GaBC [P6̄m2, no. 187] by PBE -> cell volume (Z = 1) 32.70 Å³
TiNbCN [R3m, no. 160] by PET-OMat-S (machine-learned potential) -> cell volume (hexagonal axes, Z = 3) 127.3 Å³, volume per atom 10.61 Å³
CdGaSbSe [R3m] by PET-OMAD-S (machine-learned potential) -> cell volume (hexagonal axes) 339.8 Å³, number of formula units Z 3, volume per atom 28.32 Å³
Nb₄Ta₃Mo₂ [P3̄m1, no. 164] by MACE-MPA-0 (machine-learned potential) -> cell volume (Z = 1) 158.5 Å³
CaZrCl₆ [Fm3̄m, no. 225] by HSE06 -> cell volume (32 atoms) 1128 Å³
TaB₆ [P3̄m1, no. 164] by r2SCAN -> cell volume (Z = 4) 229.0 Å³
TaV2Sb [Ama2] by r2SCAN -> cell volume 256.8 Å³, number of formula units Z 4
Li₂Ir [P6/mmm, no. 191] by PBE -> cell volume (3 atoms) 40.20 Å³, volume per atom 13.40 Å³